DFT results

PET-MAD-S 1.6 (machine-learned potential) predicts that CuAuGe<sub>2</sub> (space group P-3m1) has a lowest optical phonon at the zone centre (negative if imaginary) of 75.62 cm⁻¹.